Crystal & Symmetry & System & Theory & Average lattice thermal conductivity at room temperature for a grain size of 20 nm (BTE, machine-learning potential) [W/(m·K)] \\
\hline
monoclinic Zn$_{3}$Al$_{2}$P$_{2}$S$_{3}$ & No. 5 & temperature: 300, grain: 20 & Boltzmann equation in PET-MAD, on a structure that the potential relaxed and DFT didn't & 2.09 \\